compound & space group & theory & total moment μ_tot [μB per formula unit] \\
\hline
zirconium silicon telluride & I4/mmm & r2SCAN+rVV10 & 0.00 \\